Calculated properties

- Ba₂InO₄ (space group I4/mmm): SevenNet-0 (machine-learned potential) cell volume V (Z = 2) 248.6 Å³
- RuCo₃Ni₂ (space group P3m1): DFT-PBEsol cell volume V (6 atoms) 66.06 Å³